## dehydroxylated pyrophyllite (Al2Si4O11), at 300 kelvin
r2SCAN+rVV10 results
isochoric heat capacity: 1.95 MJ/(m³ K)

## Cs3Sm2TbTe6 (space group C2/m)
r2SCAN+rVV10 results
remark: 4f levels left out
energy above hull: 1 meV/atom
density: 5.66 g/cm³
formation energy with spin-orbit coupling: -1.664 eV/atom

## TaCoAs (space group Pnma, no. 62)
DFT-r2SCAN results
magnetisation: 0.22 T
spin polarisation at Fermi level: 6 %

## SnSbSe2 (space group P21/m, no. 11), (001) in-plane biaxial strain of -1%
DFT-PBEsol results
volume: 26.1 Å³ per atom